Simulation summary

crystal & symmetry & system & theory & remark & result \\
\hline
SnS2 & Fd-3m & self-trapped electron & r²SCAN & no self-trapped carrier was found & trapping energy 0.00 eV \\
C16H14N4O6 & P21/c & self-trapped electron & r²SCAN+rVV10 & - & trapping energy 0.37 eV; level below conduction band 0.89 eV; distortion energy 0.52 eV; hopping barrier 0.06 eV \\
ZnAlAsSe & R3m & self-trapped hole & r²SCAN & no self-trapped carrier was found & trapping energy 0.00 eV \\
rhombohedral CdSnF$_{6}$ (cadmium tin fluoride) & #148 & self-trapped hole (STH) & r²SCAN & - & trapping energy 1.47 eV; level above valence band 3.75 eV; distortion energy 2.28 eV \\
rhombohedral Li$_{8}$TaNb$_{7}$O$_{24}$ (lithium tantalum niobium oxide) & #146 & self-trapped hole (STH) & r²SCAN & - & trapping energy 0.76 eV; level above valence band 2.13 eV; distortion energy 1.37 eV \\
monoclinic LaCuSe$_{2}$ (lanthanum copper selenide) & #14 & electron self-trapping & r²SCAN & no self-trapped carrier was found & trapping energy 0.00 eV \\
BiTaO4 & Pnna & self-trapped hole & r²SCAN & - & trapping energy 0.42 eV; level above valence band 1.54 eV; distortion energy 1.12 eV; hopping barrier 0.07 eV \\
cubic Nb$_{3}$Sb$_{2}$Te$_{5}$ & #217 & self-trapped hole (STH) & r²SCAN & no self-trapped carrier was found & trapping energy 0.00 eV \\
TiSn7O16 & Immm & self-trapped electron & r²SCAN & - & trapping energy 0.21 eV; level below conduction band 0.93 eV; distortion energy 0.72 eV \\
orthorhombic Ca$_{3}$InP$_{3}$ (calcium indium phosphide) & #62 & electron self-trapping & r²SCAN & no self-trapped carrier was found & trapping energy 0.00 eV \\
TlVO(SO4)2 & P212121 & self-trapped electron & r²SCAN & - & trapping energy 0.66 eV; level below conduction band 1.46 eV; distortion energy 0.80 eV; hopping barrier 0.08 eV \\
bromellite (BeO) & - & electron self-trapping & r²SCAN & no self-trapped carrier was found & trapping energy 0.00 eV \\
magnesite (MgCO3) & R-3c & self-trapped hole & r²SCAN & - & trapping energy 0.87 eV; level above valence band 2.18 eV; distortion energy 1.31 eV; hopping barrier 0.26 eV \\
monoclinic As$_{2}$TeSe$_{2}$ & #12 & electron self-trapping & r²SCAN+rVV10 & The perfect crystal gains by a distortion that a defect or a carrier set off in another calculation, so it is probably unstable at 0 K, and these numbers are for the undistorted form; no self-trapped carrier was found & trapping energy 0.00 eV \\
orthorhombic ZrS$_{3}$ (zirconium sulfide) & #63 & electron self-trapping & r²SCAN+rVV10 & no self-trapped carrier was found & trapping energy 0.00 eV \\
MgSnAsP & I212121 & self-trapped electron & r²SCAN+rVV10 & no self-trapped carrier was found & trapping energy 0.00 eV \\
orthorhombic LaInO$_{3}$ & #62 & electron self-trapping & r²SCAN & no self-trapped carrier was found & trapping energy 0.00 eV \\
monoclinic Ca$_{3}$Ge$_{2}$As$_{4}$ & #14 & electron self-trapping & r²SCAN & no self-trapped carrier was found & trapping energy 0.00 eV \\
In(NO3)3 & Cc & self-trapped electron & r²SCAN & - & trapping energy 1.62 eV; level below conduction band 3.69 eV; distortion energy 2.07 eV; hopping barrier 0.76 eV \\
Cu2CdGeTe4 & I-42m & self-trapped electron & r²SCAN+rVV10 & no self-trapped carrier was found & trapping energy 0.00 eV \\
monoclinic Cu$_{2}$CdSiTeSe$_{3}$ & #8 & electron self-trapping & r²SCAN & no self-trapped carrier was found & trapping energy 0.00 eV \\
cubic CdZn$_{3}$Se$_{4}$ (cadmium zinc selenide) & #215 & self-trapped hole (STH) & r²SCAN & no self-trapped carrier was found & trapping energy 0.00 eV \\
BaMgBiF & P4/nmm & self-trapped electron & r²SCAN+rVV10 & no self-trapped carrier was found & trapping energy 0.00 eV \\
trigonal MgZnSeS & #156 & self-trapped hole (STH) & r²SCAN & no self-trapped carrier was found & trapping energy 0.00 eV \\